r2SCAN+rVV10, for the best-conducting or the mean polarisation predicts that Ba1 Bi2 K1 O6 in Fm-3m has an interband onset energy (interband ε₂ = 1, best-conducting or average polarisation) of 2.16 eV and a first plasmon energy E<sub>p</sub> (best-conducting or mean polarisation) of 1.72 eV.